Simulation summary

MACE-MPA-0 (machine-learned potential) predicts that Ca2LaCP (space group P4mm) has a unit cell volume of 123.4 Å³, a number of formula units Z of 1 and a volume per atom of 24.69 Å³.
r2SCAN+U gives La2NiCoO6 (space group P21/c) a unit-cell volume of 229.6 Å³ and a number of atoms in the cell of 20.
r2SCAN+rVV10 predicts that the sodium lithium thallium telluride NaLiTl2Te2 (space group Ibam, #72) has a unit cell volume of 719.0 Å³ and a number of formula units Z of 4.
optB88-vdW gives Al3AsBP3 (space group Pm, #6) a unit cell volume of 152.3 Å³ and a number of formula units Z of 1.
PBEsol gives Sr2HfSnO6 (space group Pmna) a cell volume of 267.4 Å³, a number of atoms in the cell of 20 and a volume per atom of 13.37 Å³.
r2SCAN gives the lithium palladium sulfide LiPdS (space group P4/nmm, #129) a unit cell volume of 93.60 Å³, a number of atoms in the cell of 6 and a volume per atom of 15.60 Å³.
SevenNet-0 (machine-learned potential) gives NaAgNb2O6 (space group R3) a unit cell volume (hexagonal axes, 30 atoms) of 381.9 Å³.
PET-OMat-S (machine-learned potential) predicts that InAlAsSb (space group R3m) has a volume of the unit cell (hexagonal axes) of 287.1 Å³ and a number of formula units Z of 3.
r2SCAN predicts that the Ba-Au-Sn compound BaAuSn (space group Imm2, #44) has a conventional cell volume of 352.4 Å³ and a number of atoms in the cell of 12.
PBEsol gives vanadium (space group Im-3m, #229) a unit-cell volume of 25.92 Å³, a number of atoms in the cell of 2 and a volume per atom of 12.96 Å³.
r2SCAN+SOC gives LuCuSi (space group P63mc) a cell volume V (6 atoms) of 102.3 Å³ and a volume per atom of 17.04 Å³.
BEEF-vdW predicts that RhSSb (space group Pmn2_1, #31) has a conventional cell volume (6 atoms) of 119.5 Å³ and a volume per atom of 19.91 Å³.
PET-OMat-S (machine-learned potential) predicts that S2SeSn5Te2 (space group C2/m, #12) has a volume of the conventional unit cell of 570.0 Å³, a number of formula units Z of 2 and a volume per atom of 28.50 Å³.
PET-OMat-S (machine-learned potential) gives the Ti-Mn-Co-Pd compound Ti6Mn4CoPd (space group I4/mmm, #139) a unit cell volume (24 atoms) of 326.8 Å³ and a volume per atom of 13.62 Å³.
MACE-MPA-0 (machine-learned potential) predicts that Ag4Hg2Se3Si2Te5 (space group P1, #1) has a cell volume V of 487.6 Å³ and a number of formula units Z of 1.
PBEsol gives barium aluminate (space group P2_1/m, #11) a volume of the unit cell of 166.9 Å³, a number of formula units Z of 2 and a volume per atom of 11.92 Å³.
PET-OMat-S (machine-learned potential) gives the W-Fe compound WFe4 (space group I4/mmm, #139) a volume of the conventional unit cell of 123.8 Å³ and a number of formula units Z of 2.
HSE06 predicts that Al4N2PSb (space group Cm, #8) has a unit-cell volume of 246.5 Å³ and a number of atoms in the cell of 16.
PBEsol predicts that Rb2Pd3Se4 (space group Fddd) has a unit cell volume of 1892 Å³, a number of formula units Z of 8 and a volume per atom of 26.28 Å³.
PBEsol predicts that MgZnSe2 (space group P3m1) has a unit-cell volume of 97.03 Å³ and a number of formula units Z of 1.
HSE06 gives K2PdCl3Br (space group Amm2) a unit cell volume of 441.3 Å³ and a number of formula units Z of 2.
r2SCAN predicts that the Ni-Ag-Cd compound NiAgCd2 (space group Fm-3m, #225) has a unit cell volume of 267.0 Å³, a number of formula units Z of 4 and a volume per atom of 16.69 Å³.
PBE predicts that the barium bismuth copper sulfide BaBiCuS3 (space group P4/nmm, #129) has a unit cell volume (Z = 2) of 293.2 Å³ and a volume per atom of 24.43 Å³.
rev-vdW-DF2 gives SnReTe4 (space group P2/m) a volume of the unit cell (6 atoms) of 168.8 Å³ and a volume per atom of 28.14 Å³.
r2SCAN predicts that the scandium cobalt antimonide Sc4CoSb4 (space group P-43m, #215) has a volume of the unit cell (Z = 1) of 212.9 Å³.
r2SCAN gives Mg2CuIn (space group Fm-3m) a cell volume of 298.2 Å³, a number of formula units Z of 4 and a volume per atom of 18.64 Å³.
r2SCAN gives BaNiGa2 (space group Cmcm) a volume of the unit cell of 350.7 Å³ and a number of formula units Z of 4.
HSE06 predicts that AsFePRuY (space group C2, #5) has a unit cell volume (Z = 2) of 153.7 Å³.
r2SCAN predicts that the molybdenum iron silicide MoFe3Si6 (space group P-4c2, #116) has a volume of the conventional unit cell (Z = 2) of 257.0 Å³.
PBE predicts that fluorite-type lutetium dihydride (space group Fm-3m, #225) has a volume of the unit cell (Z = 4) of 126.3 Å³.
r2SCANh predicts that Ge3O10Sr4 (space group Cmce, #64) has a volume of the conventional unit cell of 862.9 Å³, a number of atoms in the cell of 68 and a volume per atom of 12.69 Å³.
r2SCAN gives CsCuMgTe2 (space group Cmme) a unit cell volume of 640.8 Å³ and a number of formula units Z of 4.